With DFT (r2SCAN), we obtain for YScMgRu (P4mm) an unscreened Drude plasma energy of 3.50 eV, a smallest principal Drude plasma energy ħω_p of 3.06 eV, a position of the lowest plasmon resonance of 11.47 eV, a solar absorptance at zero transmittance of 44 %, a light transmittance τ$_v$ of a 10 nm layer of 25 % and a spectral extent of optical hyperbolicity of 0.00 eV.

Calculations on TiWC (#14) with DFT (r2SCAN) yield a color coordinate L* of 76, a colour parameter a* of 1, a colour coordinate b* of -1 and a chroma (C*$_{ab}$) of 1.

Calculations on ScTa$_5$C$_4$ (#12) with DFT (r2SCAN) yield a ⟨V$_{Bader}$⟩(Sc) of 8.3 Å^3, a ⟨V$_{Bader}$⟩(Ta) of 14.9 Å^3 and a ⟨V$_{Bader}$⟩(C) of 12.0 Å^3.

Calculations on Pb$_2$Cd$_2$SSe$_3$ (#160) with DFT (r2SCAN) yield a theoretical band gap of 1.06 eV.

With DFT (r2SCAN), we obtain for NiGe$_2$ (#12) an interband ε$_2$ at 0.5 eV of 51, an interband ε$_2$ at 0.75 eV of 40, an interband ε$_2$ at 1 eV of 36, an interband ε$_2$ at 1.25 eV of 35, an interband ε$_2$ at 1.5 eV of 33 and an interband ε$_2$ at 2 eV of 32.

With r²SCAN+rVV10, we obtain for Ga$_2$CrTe$_4$ (#164) a net spin moment of 0.53 μB/atom.

Calculations on Rb$_2$KCl$_3$ (#164) with DFT-PBEsol yield a directional harmonic mean hole mass ⟨1/m$_h$*⟩⁻¹ of 1.620 m_0, a Voigt–Reuss–Hill shear modulus of 8.85 GPa, a Hill Young's modulus E$_H$ of 22.67 GPa, a C11 of 28.27 GPa and a C12 of 9.65 GPa.

With DFT (r2SCAN), we obtain for PrMnSi (#129) a V$_{zz}$ at the Mn nucleus of -0.35 ×10²¹ V/m², an EFG asymmetry (Mn) of 0.00, a magnitude of C$_Q$(Mn) of 2.80 MHz, a frequency of the uppermost Mn NQR line of 0.840 MHz, a V$_{zz}$ at the Si nucleus of 1.01 ×10²¹ V/m² and an EFG asymmetry (Si) of 0.10.

Calculations on BaFeN$_2$ (#64) with r²SCAN and HSE06 yield a total (electronic + ionic) dielectric constant of 20.9.

Calculations on LaMg$_4$In$_{15}$ (#123) with DFT (r2SCAN) yield a Mg–In nearest-neighbor distance of 3.19 Å, a nearest-neighbour In–In distance of 3.23 Å and a La–In nearest-neighbor distance of 3.27 Å.

Calculations on BaGa$_3$Al (#107) with DFT (r2SCAN) yield a shear modulus of 34.8 GPa, an elastic modulus of 85.8 GPa, a Poisson's coefficient ν of 0.23, a mass density of 5.47 g/cm3, a B of 53.4 GPa and a Ranganathan–Ostoja-Starzewski anisotropy index of 0.34.

With r²SCAN+U, we obtain for Cs2KMo3F12 (R-3m) an energy above the ground-state hull of 10 meV atom⁻¹ and a mass density of 4.04 g/cm3.